DFT results

C8H20NCl5 (space group P-42m) | r2SCAN+D4 | net magnetic moment: 0.00 μB/formula unit
Pb2Cs2ClF5 (space group Imm2) | r2SCAN+rVV10 | net moment: 0.00 μB/formula unit
Ni4Rh (space group R-3m) | GGA-PBEsol (remark: another spin order may be lower) | magnetic moment per formula unit: 3.43 μB
RhZrSc2 (space group P4/mmm) | r²SCAN | total spin moment: 0.00 μB per formula unit